DFT results

YCu3Ge in P4mm was studied in r²SCAN, where its ΔHf equals -0.35 eV atom⁻¹.
Within r²SCAN, a randomly mixed alloy of Ga0.933Ir0.067As in F-43m is found to have a ΔHf of -0.39 eV atom⁻¹.
Ba8AgAu2N in Cmmm was studied in r²SCAN, where its ΔHf equals -0.42 eV atom⁻¹.
La2Ni2Zn in Immm was studied in LDA (remark: doubtful: it includes the strain energy of another functional's geometry), where its ΔHf equals -0.32 eV atom⁻¹.
Within OFR2, SnSiO4 in R3m is found to have a ΔHf of -1.96 eV atom⁻¹.
Ni2Pt in Pm was studied in r²SCAN, where its ΔHf equals -0.08 eV atom⁻¹.
A randomly mixed alloy of Zr0.75Hf0.25VSi in P4/nmm was studied in r²SCAN, where its ΔHf equals -0.80 eV atom⁻¹.
Tl2Mg(CO3)2 in R-3 was studied in r²SCAN+rVV10, where its ΔHf equals -1.70 eV atom⁻¹.
Within r²SCAN, Zr4Ga2CN in P-3m1 is found to have a ΔHf of -1.05 eV atom⁻¹.
Within r²SCAN+rVV10, Sn2WO5 in P2_1/c is found to have a ΔHf of -1.89 eV atom⁻¹.
CsKSe in Pnma was studied in r²SCAN+rVV10, where its ΔHf equals -1.34 eV atom⁻¹.
RbCaZnF6 in Imma was studied in r²SCAN, where its ΔHf equals -2.96 eV atom⁻¹.